Calculated properties

Cu2Ga2S3Te (C2), conduction-band electrons by HSE06 + SOC → S (900 K, doping 1e+18 cm⁻³) -426 μV K⁻¹, S (900 K, doping 1e+19 cm⁻³) -236 μV K⁻¹, S (900 K, doping 1e+20 cm⁻³) -97 μV K⁻¹